Calculated properties

Mg-Zn-Al compound MgZn2Al6 (C2/m) | r2SCAN meta-GGA | plasma energy: 9.58 eV | Fermi velocity vF (rms): 12.4 ×10⁵ m/s | ρ0 × λ: 7.06 ×10⁻¹⁶ Ω m² | minimum unscreened plasma frequency: 8.84 eV | max. plasma freq.: 10.21 eV | resistivity–mean free path product along the best axis: 6.25 ×10⁻¹⁶ Ω m²
YAgCuTe3 (yttrium silver copper telluride) (P2_1/m) | r2SCAN+rVV10 | plasma energy: 2.22 eV | Fermi velocity vF (rms): 3.18 ×10⁵ m/s | ρ0 × λ: 35.5 ×10⁻¹⁶ Ω m² | minimum unscreened plasma frequency: 1.33 eV | max. plasma freq.: 2.59 eV | resistivity–mean free path product along the best axis: 26.9 ×10⁻¹⁶ Ω m²
Ca3Y (R-3m) | r2SCAN meta-GGA | plasma energy: 1.92 eV | Fermi velocity vF (rms): 2.49 ×10⁵ m/s | ρ0 × λ: 38.5 ×10⁻¹⁶ Ω m² | minimum unscreened plasma frequency: 1.29 eV | max. plasma freq.: 2.16 eV | resistivity–mean free path product along the best axis: 33.4 ×10⁻¹⁶ Ω m²
Ni-Cu-Ga compound Ni15Cu4Ga (P4/mmm) | r2SCAN meta-GGA | plasma energy: 4.60 eV | Fermi velocity vF (rms): 3.41 ×10⁵ m/s | ρ0 × λ: 9.86 ×10⁻¹⁶ Ω m² | minimum unscreened plasma frequency: 4.20 eV | max. plasma freq.: 4.79 eV | resistivity–mean free path product along the best axis: 8.95 ×10⁻¹⁶ Ω m²
Fe-Pd-Cu-Ga compound FePd4CuGa2 (P4/mmm) | r2SCAN meta-GGA | plasma energy: 4.55 eV | Fermi velocity vF (rms): 5.10 ×10⁵ m/s | ρ0 × λ: 13.9 ×10⁻¹⁶ Ω m² | minimum unscreened plasma frequency: 2.83 eV | max. plasma freq.: 5.20 eV | resistivity–mean free path product along the best axis: 10.8 ×10⁻¹⁶ Ω m²
VPd4Ag (Pmmm) | r2SCAN meta-GGA | plasma energy: 3.31 eV | Fermi velocity vF (rms): 3.22 ×10⁵ m/s | ρ0 × λ: 16.0 ×10⁻¹⁶ Ω m² | minimum unscreened plasma frequency: 2.73 eV | max. plasma freq.: 4.13 eV | resistivity–mean free path product along the best axis: 12.3 ×10⁻¹⁶ Ω m²
Rh-Zn compound Rh3Zn8 (C2/m) | r2SCAN meta-GGA | plasma energy: 4.94 eV | Fermi velocity vF (rms): 5.89 ×10⁵ m/s | ρ0 × λ: 12.4 ×10⁻¹⁶ Ω m² | minimum unscreened plasma frequency: 3.84 eV | max. plasma freq.: 5.42 eV | resistivity–mean free path product along the best axis: 10.3 ×10⁻¹⁶ Ω m²
Sc-Ti-Ag compound Sc5TiAg4 (P4/mmm) | r2SCAN meta-GGA | plasma energy: 3.19 eV | Fermi velocity vF (rms): 3.29 ×10⁵ m/s | ρ0 × λ: 17.6 ×10⁻¹⁶ Ω m² | minimum unscreened plasma frequency: 1.88 eV | max. plasma freq.: 3.68 eV | resistivity–mean free path product along the best axis: 13.9 ×10⁻¹⁶ Ω m²
CsAg3Cl6 (cesium silver chloride) (P1) | r2SCAN+rVV10 | plasma energy: 0.48 eV | Fermi velocity vF (rms): 1.73 ×10⁵ m/s | ρ0 × λ: 449 ×10⁻¹⁶ Ω m² | minimum unscreened plasma frequency: 0.32 eV | max. plasma freq.: 0.65 eV | resistivity–mean free path product along the best axis: 276 ×10⁻¹⁶ Ω m²
Ho2Ni12As7 (holmium nickel arsenide) (P-6) | r2SCAN meta-GGA | plasma energy: 1.95 eV | Fermi velocity vF (rms): 1.92 ×10⁵ m/s | ρ0 × λ: 27.9 ×10⁻¹⁶ Ω m² | minimum unscreened plasma frequency: 1.29 eV | max. plasma freq.: 2.84 eV | resistivity–mean free path product along the best axis: 14.6 ×10⁻¹⁶ Ω m²
Sc-Mn-Fe compound Sc2Mn2Fe15 (R-3m) | r2SCAN meta-GGA | plasma energy: 3.37 eV | Fermi velocity vF (rms): 2.85 ×10⁵ m/s | ρ0 × λ: 18.0 ×10⁻¹⁶ Ω m² | minimum unscreened plasma frequency: 3.20 eV | max. plasma freq.: 3.68 eV | resistivity–mean free path product along the best axis: 15.1 ×10⁻¹⁶ Ω m²
Ti2CrMn5B2 (titanium chromium manganese boride) (P4/mbm) | r2SCAN meta-GGA | plasma energy: 2.56 eV | Fermi velocity vF (rms): 2.28 ×10⁵ m/s | ρ0 × λ: 20.4 ×10⁻¹⁶ Ω m² | minimum unscreened plasma frequency: 1.53 eV | max. plasma freq.: 3.88 eV | resistivity–mean free path product along the best axis: 10.2 ×10⁻¹⁶ Ω m²